Within r2SCAN+rVV10 shifted to the HSE06 gap, C13H13F3O3S [Cc] is found to have a direct absorption edge (α = 1 μm⁻¹) of 4.93 eV, a theoretical absorption onset relative to the band gap of 0.04 eV, a direct absorption edge (α = 10 μm⁻¹) of 4.93 eV, an optical absorption coefficient for vertical transitions at a wavelength of 589 nm of 0.00 per μm and an ideal solar conversion efficiency of a 0.5 micron thick PV cell without phonon-assisted absorption of 0.0 %.

Within r2SCAN, La2PdIrAl4 [Amm2] is found to have a lowest ω_opt(Γ) (< 0 if imaginary) of 69.34 cm^-1.

ZnTiAs2O6 [Cm] was studied in r2SCAN, where its ⟨q_Bader⟩(Zn) equals 1.39 e, its ⟨q_Bader⟩(Ti) equals 2.33 e, its ⟨q_Bader⟩(As) equals 1.81 e and its ⟨q_Bader⟩(O) equals -1.22 e.

Within r2SCAN+rVV10, Rb5TaTl2As4 [Pnma] is found to have an E_hull of 0.0 meV/atom, an atomisation energy per atom of 3.03 eV atom⁻¹, a density of 5.35 g/cc and a formation energy per atom including spin-orbit coupling of -0.579 eV atom⁻¹.